1. rhombohedral Bi2Sb2Po3Se3 (R3m): r2SCAN+rVV10 E_above_hull 1 meV/atom, cohesive energy per atom 2.86 eV per atom, density 7.99 g/cm3, formation energy with SOC -0.177 eV per atom
2. Y2Ta2GeSi (P4mm): r²SCAN R at λ = 450 nm 48 %, R at λ = 550 nm 46 %, R at λ = 633 nm 48 %, R at λ = 650 nm 48 %
3. cubic MgAuZn4 (F-43m): r²SCAN electric field gradient (EFG) Vzz at magnesium nuclei 0.00 ×10²¹ V/m², electric field gradient (EFG) Vzz at gold nuclei 0.00 ×10²¹ V/m², electric field gradient (EFG) Vzz at zinc nuclei -3.46 ×10²¹ V/m², (Vxx − Vyy)/Vzz at the Zn site 0.00, magnitude of the Zn quadrupole coupling constant 10.2 MHz, Zn NQR frequency ν_NQR (highest line) 3.07 MHz
4. orthorhombic DyHf4O2N4 (Cmcm): r²SCAN heat of formation -2.21 eV per atom
5. tetragonal SrCd2Ge2 (I4/mmm): r²SCAN electric field gradient (EFG) Vzz at strontium nuclei 1.92 ×10²¹ V/m², (Vxx − Vyy)/Vzz at the Sr site 0.00, magnitude of the Sr quadrupole coupling constant 14.1 MHz, Sr NQR frequency ν_NQR (highest line) 2.35 MHz, electric field gradient (EFG) Vzz at cadmium nuclei -3.89 ×10²¹ V/m², (Vxx − Vyy)/Vzz at the Cd site 0.00
6. orthorhombic ordered Mg0.2Zn0.8 (Cmcm): r²SCAN calculated band-gap energy 0.00 eV
7. orthorhombic Li7Sn2 (Cmmm): r²SCAN smallest lithium–lithium separation d_min 2.68 Å, closest Li–Sn contact distance 2.83 Å
8. ScCrO3 (Pnma), (001) surface, 5.0 Å film: r²SCAN (remark: not the ground state) magnetization M 0.60 μB per atom
9. orthorhombic LiVNO (Pmmn): LDA DOS within ~0.2 eV of EF 0.351 states/eV per atom
10. CoGa2Al6 (P-62m): r²SCAN plasma frequency along the a axis 4.9 eV, ħω_p,c 8.8 eV
11. hexagonal TbRhSn (P-62m): r²SCAN ħω_max 24 meV
12. cubic ordered Ga0.25Al0.75Sb (P-43m), at 300 K: r2SCAN+rVV10 third- to second-order force ratio F3/F2 in percent at classical thermal displacements 17, 100 × τ_4ph⁻¹/τ_total⁻¹ for heat-carrying modes 17, percentage of κ_lat carried by phonon coherences 0.00
13. trigonal VMo3Ga2C2 (P3m1): r²SCAN mean-field critical temperature 107 K, asymptotic Curie temperature 107 K, magnon bandwidth W 151 meV
14. hexagonal ScGaO3 (P63cm), (21-30) surface plane, terminated by Ga0.5O (out of ScGaO3), with half a layer of O, ScGa0.5O (out of ScGaO), half a layer of O and ScGaO3 beneath, from the bulk band edges: r²SCAN valence band maximum below the vacuum level 6.64 eV
15. HfTiSn (P63/mmc): r²SCAN average Bader charge of Hf 0.65 e, average Bader charge of Ti 0.84 e, average Bader charge of Sn -1.50 e
16. cubic Mg2PtGa (Fm-3m): r²SCAN shear modulus μ 23 GPa, E 64 GPa
17. tetragonal Fr3Mn2Cl7 (I4/mmm): HSE06 maximum absolute local magnetic moment on Mn (atomic-sphere integration) 4.48 μ_B
18. Fm-3m Ag(110) on P3121 AlAsO4(10-12), fit 4: r2SCAN+rVV10 shortest nearest-neighbor distance across the interface 2.18 Å
19. monoclinic Y3Co2Ge4 (C2/m), (010) surface plane, Y3Co2Ge4-terminated, with Y3Co2Ge4 beneath: r²SCAN outward relaxation of surface Ge atoms relative to the slab center 0.08 Å, outward relaxation of surface Co atoms relative to the slab center -0.09 Å
20. orthorhombic vanadium(III) oxychloride (Pmmn): r2SCAN+U+rVV10 magnetization M 0.00 μB per atom
21. CaLa2Se3 (P-3m1): r2SCAN+rVV10 closest Ca–Se contact distance 2.96 Å, closest La–Se contact distance 2.99 Å
22. monoclinic Ba2AlSnAs (P21/m): MACE-MPA-0 (machine-learned potential) lowest q = 0 optical phonon frequency ν_opt (minus sign if imaginary) 38.38 1/cm
23. monoclinic BaAu4Ga (C2/m): r²SCAN average Bader volume per Ba atom 25.3 Å^3, average Bader volume per Au atom 23.6 Å^3, average Bader volume per Ga atom 15.2 Å^3
24. orthorhombic Cr5Pt (Cmmm): PBEsol (remark: doubtful) lowest q = 0 optical phonon frequency ν_opt (minus sign if imaginary) 73.78 1/cm